DFT results

Task: estimate the r²SCAN+SOC result for V_I (q = 0) in Cs₂TcBr₄I₂ in #139 (36-atom supercell) (remark: doubtful: a missing or small moment may come from starting with too little spin, or none).
Answer: DOS within ~0.4 eV of E_F 0.833 states/eV per atom

Task: estimate the DFT-r2SCAN result for Sr2Ca5Sn3N2 in Cmmm.
Answer: Im ε_inter at ħω = 3 eV 9.9 and Im ε_inter at ħω = 5 eV 5.7

Q: What does DFT-r2SCAN give for ScPtAuIn in #216?
A: The intraband plasma frequency is 6.48 eV, the Fermi velocity v_F (rms) is 8.12 ×10⁵ m/s and the ρ_0λ product is 9.77 ×10⁻¹⁶ Ω m².

Q: What does DFT-r2SCAN give for Ca₄AsP₂ in #122?
A: The EFG tensor eigenvalue V_zz for Ca is -0.88 ×10²¹ V/m², the EFG asymmetry parameter η at the Ca site is 0.45, the absolute value of the nuclear quadrupole coupling constant of calcium is 0.872 MHz, the max. NQR freq. (Ca) is 0.183 MHz, the EFG tensor eigenvalue V_zz for As is 4.76 ×10²¹ V/m² and the EFG asymmetry parameter η at the As site is 0.00.

Q: What does r²SCAN+rVV10 give for Tm(OH)₂Cl in #11?
A: The valence band DOS mass is 2.1 m_e, the effective valence band density of states (300 K) is 7.4e+19 cm^-3 and the energy separation between the two highest valence bands is 0.16 eV.

Q: What does DFT-r2SCAN give for NiAs-type chromium antimonide(0001) in #194 (terminated by a half layer of Cr, with Sb beneath)?
A: The work function φ is 3.70 eV.

Task: estimate the DFT-HSE06 result for n-type carriers in Nd₂O₂(O₂) in #12.
Answer: 600 K Seebeck coefficient when doped to 1e+18 carriers per cubic centimeter -634 uV/K, 600 K Seebeck coefficient when doped to 1e+19 carriers per cubic centimeter -436 uV/K and 600 K Seebeck coefficient when doped to 1e+20 carriers per cubic centimeter -245 uV/K

Q: What does r²SCAN+SOC give for Co₅Pt₂ in #12?
A: The anisotropy constant K is 3.20 MJ/m³, the magnetic anisotropy ΔE is 0.34 meV per magnetic atom, the magnetocrystalline anisotropy field μ₀H_A is 5.8 T, the magnetic hardness parameter κ is 1.43, the theoretical (BH)_max is 390 kJ/m³ and the spin-only saturation magnetization μ₀M_s is 1.40 T.

Q: What does DFT-r2SCAN give for HfMn₄Si₃ in #63?
A: The atomic volume is 13.4 Å³/atom.

Q: What does r²SCAN+rVV10 give for C15H12N2O4S in P-1?
A: The atomic volume is 9.5 Å³/atom.

Q: What does AM05 give for Ti₂NiAg in #123?
A: The DOS within ~0.2 eV of E_F is 1.250 states/eV per atom and the average electron speed at the Fermi level is 2.812 10⁵ m/s.

Task: estimate the r²SCAN+rVV10 result for Rb₂UOS₃ in #71.
Answer: m_e* 6.60 m_e

Q: What does r²SCAN+rVV10 give for alumotantite (aluminum tantalate)?
A: The calculated band-gap energy is 3.91 eV.

Task: estimate the DFT-r2SCAN result for Sr₂CaPt₂ in #127.
Answer: real part of the dielectric function at 633 nm 0.89 and dielectric loss factor ε″ at 633 nm wavelength 13

Task: estimate the r²SCAN+rVV10 result for Rb₂LiGaAs₂ in #72.
Answer: occupation n_4p per Rb atom 6.0, normalized first moment of the occupied Rb 4p projected density of states about the VBM -12.03 eV, occupation n_4s per Ga atom 1.1, normalized first moment of the occupied Ga 4s projected density of states about the VBM -6.41 eV, occupation n_4p per Ga atom 1.9 and occupation n_4s per As atom 1.6

Q: What does DFT-r2SCAN give for ordered Hf₀.₂₅Zr₀.₇₅Rh in #123?
A: The dip position in the reflection spectrum is 480 nm and the dip reflectivity R_dip is 32 %.